crystal, symmetry, theory, L* value, redness (a*), b* value, C* (CIELAB color)
γ-brass Ir2Zn11, -, r²SCAN, 78, 5, -1, 5
Au4GaMg2, C2/m, r²SCAN, 88, -1, 0.00, 1